First-principles data

At the r2SCAN+rVV10 level, BaGe2Br6 in #12 shows a geometric thickness of one layer (without vdW radii) of 5.59 angstrom, an interlayer d-spacing of the bulk of 8.57 angstrom and a shortest interatomic distance between layers of 3.17 angstrom. At the r2SCAN+rVV10 level, UHSBr in #160 shows a geometric thickness of one layer (without vdW radii) of 3.59 angstrom, a relaxation strain of the exfoliated layer of 0.0 %, an interlayer d-spacing of the bulk of 6.65 angstrom and a shortest interatomic distance between layers of 3.78 angstrom. According to r2SCAN+rVV10, Sn2InLiCl6 in #146 has a geometric thickness of one layer (without vdW radii) of 5.75 angstrom, a relaxation strain of the exfoliated layer of -1.3 %, an interlayer d-spacing of the bulk of 6.92 angstrom and a shortest interatomic distance between layers of 3.36 angstrom. At the r2SCAN+rVV10 level, niobium dioxychloride in #62 shows a geometric thickness of one layer (without vdW radii) of 6.68 angstrom, an interlayer d-spacing of the bulk of 9.09 angstrom and a shortest interatomic distance between layers of 3.60 angstrom.